{"compound": "PtLi2Sb", "space_group": "F-43m", "system": "wavelength: 800, thickness: 10", "method": "GGA-PBEsol", "colour coordinate a*": 7, "CIE 1976 colour parameter b*": -18, "C*": 20, "flat-surface solar absorptance [%]": 41, "visible light transmission (VLT) at 10 nm film thickness [%]": 70, "hyperbolic bandwidth [eV]": 0.00}
{"compound": "CdCs7BC57", "space_group": "Pm", "system": "wavelength: 633, thickness: 10", "method": "r²SCAN", "colour coordinate a*": 34, "CIE 1976 colour parameter b*": -9, "C*": 35, "flat-surface solar absorptance [%]": 59, "visible light transmission (VLT) at 10 nm film thickness [%]": 93, "hyperbolic bandwidth [eV]": 1.05}
{"compound": "TaHgS2", "space_group": "Pbcm", "system": "wavelength: 1016, thickness: 10", "method": "r²SCAN", "colour coordinate a*": 6, "CIE 1976 colour parameter b*": -8, "C*": 10, "flat-surface solar absorptance [%]": 60, "visible light transmission (VLT) at 10 nm film thickness [%]": 72, "hyperbolic bandwidth [eV]": 1.49}
{"compound": "HfTa15O35", "space_group": "Amm2", "system": "wavelength: 633, thickness: 10", "method": "r²SCAN", "colour coordinate a*": 30, "CIE 1976 colour parameter b*": 11, "C*": 32, "flat-surface solar absorptance [%]": 56, "visible light transmission (VLT) at 10 nm film thickness [%]": 88, "hyperbolic bandwidth [eV]": 1.34}